Computed values

formula & space group & method & result \\
\hline
MgNiO$_{2}$ & R$\bar{3}$m, No. 166 & DFT-PBEsol & unit-cell volume (hexagonal axes) 109.2 Å³; number of formula units Z 3 \\
vacancy-ordered double perovskite Cs2TeCl6 & Fm-3m & DFT-PBE & volume of the unit cell 1239 Å³; number of formula units Z 4 \\